First-principles data

V5Ir (Cmmm) by DFT (r2SCAN) → plasma frequency 5.20 eV, v$_{F}$,rms 4.54 ×10⁵ m/s, interconnect figure of merit ρλ 8.82 ×10⁻¹⁶ Ω m², smallest intraband plasma frequency 4.79 eV, maximum Drude plasma frequency 5.59 eV, ρ × λ (best axis) 7.53 ×10⁻¹⁶ Ω m²
YAu$_{2}$Al (P6$_{3}$/mmc, No. 194) by DFT (r2SCAN) → Bader partial charge averaged over Y sites 1.83 e, Bader partial charge averaged over Au sites -1.66 e, Bader partial charge averaged over Al sites 1.49 e
ordered In$_{0.875}$Ga$_{0.125}$P$_{0.25}$As$_{0.75}$ (Pmm2, No. 25), $\mathrm{V_{As}}^{×}$ (site 3 of 4), 32-atom cell by DFT (r2SCAN) → mean outward displacement of first-shell atoms from the defect site -0.160 Å, maximum host-atom displacement Δr$_{max}$ 0.655 Å
lanthanum metaborate (C2/c, No. 15), at 300 K by DFT (r2SCAN) → frequency ω at which the normalized cumulative κ$_{L}$ reaches 50% 86 cm⁻¹, frequency ω at which the normalized cumulative κ$_{L}$ reaches 90% 600 cm⁻¹
Mg$_{2}$PbZnSe$_{4}$ (I$\bar{4}$2m, No. 121) by DFT-LDA → lowest optical-branch frequency at the BZ center (negative for an imaginary mode) 45.23 cm⁻¹
ZnIr$_{2}$Sn$_{2}$ (P$\bar{3}$m1, No. 164) by DFT (r2SCAN) → formation energy -0.23 eV atom⁻¹
witherite (BaCO3) (Pnma) by DFT (r2SCAN) → band gap pressure coefficient 12.3 meV/GPa, calculated band-gap deformation potential dE_g/d ln V -0.61 eV, calculated V(∂E$_{g}$^dir/∂V) -0.61 eV, incompressibility K 49.9 GPa [measured: bulk modulus 50 GPa (witherite, diamond-anvil direct volume measurement)]
ScSn$_{3}$C$_{3}$N (Pm, No. 6) by DFT (PBEsol) → lowest optical-branch frequency at the BZ center (negative for an imaginary mode) 91.42 cm⁻¹, average ε$_{∞}$ 9.116, n$_{∞}$ (orientational average) 3.019
ordered In$_{0.4}$Ga$_{0.6}$Sb$_{0.6}$As$_{0.4}$ (R3m, No. 160) by DFT (PBEsol) → formation energy -0.12 eV atom⁻¹
vacancy-ordered double perovskite cesium hexachloroplatinate (Fm$\bar{3}$m, No. 225) by hybrid DFT (HSE06) → electronic part of the relative permittivity (ε$_{el}$) 3.10, optical index n 1.76, birefringence Δn 0.000, below-gap reflectance 0.076, α$_{e}$ 25.6 Å³ per formula unit [measured: refractive index 1.757 (cubic I1_1, at 589 nm)]
AgCuZnSnSe$_{4}$ (I$\bar{4}$, No. 82), $\mathrm{Li_{Zn}}$ by hybrid DFT (HSE06) → (-/0) defect level above the top of the valence band 0.03 eV, (-/0) defect level below the bottom of the conduction band 0.76 eV
CuNiF4 (P21/c) by r²SCAN+U → √⟨u²⟩ per Cartesian component for Cu at 0 K 0.041 Å, √⟨u²⟩ per Cartesian component for Ni at 0 K 0.040 Å, √⟨u²⟩ per Cartesian component for F at 0 K 0.062 Å
USbAs (P4/nmm, No. 129) by DFT (r2SCAN) → U 6d contribution to N(E$_{F}$) in states per eV per U atom 0.078, U 5f contribution to N(E$_{F}$) in states per eV per U atom 0.50, Sb 5s contribution to N(E$_{F}$) in states per eV per Sb atom 0.032, Sb 5p contribution to N(E$_{F}$) in states per eV per Sb atom 0.16, As 4s contribution to N(E$_{F}$) in states per eV per As atom 0.001, As 4p contribution to N(E$_{F}$) in states per eV per As atom 0.066
LiAc$_{2}$RhO$_{6}$ (C2/m, No. 12) by DFT (r2SCAN) → electronic DOS at the Fermi energy 0.34 per eV per atom
rutile-type zirconia by RPA@r²SCAN → formation energy -3.63 eV atom⁻¹ [measured: ZrO2 (phase not stated): formation enthalpy -1100.8 kJ/mol (298 K)]
La$_{5}$GaTe$_{8}$ (I$\bar{4}$, No. 82), $\mathrm{V_{La}}^{×}$ (site 2 of 2), 28-atom cell by hybrid DFT (HSE06) → calculated energy separation between the highest filled and lowest empty states 0.000 eV
NaOH·4H$_{2}$O (C2, No. 5) by r²SCAN+rVV10 → mean atoms-in-molecules (AIM) basin volume for Na 9.1 Å^3, mean atoms-in-molecules (AIM) basin volume for O 19.1 Å^3, mean atoms-in-molecules (AIM) basin volume for H 1.7 Å^3
Sr$_{2}$RhPt$_{3}$In$_{4}$ (P$\bar{4}$m2, No. 115) by DFT (r2SCAN) → color coordinate L* 83, colour parameter a* -1, CIELAB b* 9, metric chroma C*$_{ab}$ 9
YNi$_{3}$Ga$_{2}$ (P6/mmm, No. 191) by DFT (r2SCAN) → absorption cross section per unit volume of a small sphere in water from 400 to 700 nm 20 μm²/μm³, absorption cross section per unit volume of a small sphere in water from 700 to 1350 nm 4.6 μm²/μm³
NiPdPtAl (I$\bar{4}$m2, No. 119) by DFT (r2SCAN) → DOS at E$_{F}$ with SOC 0.58 per eV per atom
ZrAu$_{8}$ (I4/mmm, No. 139) by DFT (r2SCAN) → Zr 4d contribution to N(E$_{F}$) in states per eV per Zr atom 1.53, Au 5d contribution to N(E$_{F}$) in states per eV per Au atom 0.12
dhcp Pd (P63/mmc), +1.6% uniaxial strain along [11-20], other dimensions held by GFN1-xTB (tight binding) → strain energy E$_{s}$ 2.474 meV/atom, uniaxial normal stress (compression negative) 2.438 GPa
Au$_{4}$In$_{3}$Sn (I4/mmm, No. 139) by DFT (r2SCAN) → calculated band gap with SOC 0.00 eV
HfSc2B6 (P6/mmm) by HSE12 → lowest optical-branch frequency at the BZ center (negative for an imaginary mode) 227.1 cm⁻¹
P63/mmc Ti2AlC(0001) on P4/nmm LaSF(001) by r²SCAN+rVV10 (remark: this method failed a lab check: work of separation) → work of separation (WoS) 2.43 J m-2
FeRh$_{3}$O$_{6}$ (R3, No. 146) by DFT (r2SCAN) → formation energy -1.07 eV atom⁻¹
CuNi$_{4}$InSe$_{8}$ (F$\bar{4}$3m, No. 216) by DFT (r2SCAN) → plasma frequency 2.52 eV, v$_{F}$,rms 3.70 ×10⁵ m/s, interconnect figure of merit ρλ 29.9 ×10⁻¹⁶ Ω m², degree of spin polarization of the current 100 %
PdP$_{2}$O$_{6}$ (Pmna, No. 53), +1.5% uniaxial strain along [100] by MACE-MPA-0 (machine-learned potential) → lowest optical-branch frequency at the BZ center (negative for an imaginary mode) 52.75 cm⁻¹
VGaO$_{3}$ (R3c, No. 161) by DFT (PBEsol) → net spin moment 0.40 Bohr magnetons per atom
Sc$_{6}$Sb$_{5}$Te (C2/m, No. 12) by r²SCAN+rVV10 (remark: 100% if the elements aren't told apart) → relative area of the most exposed facet family in the Wulff construction 67 %
CoGaGe (Pnma, No. 62) by DFT (r2SCAN) → shortest Co–Ge bond length 2.37 Å, shortest Co–Ga bond length 2.41 Å
PbZnSeTe (P3m1, No. 156) by PET-OMAD-S (machine-learned potential) (remark: without LO-TO splitting) → top zone-centre optical mode 201 cm⁻¹